DFT results

tetragonal IrCuZn4 (#123) was studied in r2SCAN meta-GGA, where its volume of the conventional unit cell (6 atoms) equals 96.77 Å³ and its volume per atom equals 16.13 Å³.
Within WC, simple cubic elemental bismuth is found to have a volume of the conventional unit cell of 33.56 Å³ and a number of atoms in the cell of 1.
Within PET-OMat-S (machine-learned potential), rhombohedral BaAuGe2 (#166) is found to have a volume of the conventional unit cell (hexagonal axes) of 306.8 Å³, a number of atoms in the cell of 12 and a volume per atom of 25.56 Å³.
TaNb5C3 (Cm) was studied in r2SCAN meta-GGA, where its volume of the conventional unit cell (Z = 2) equals 252.0 Å³.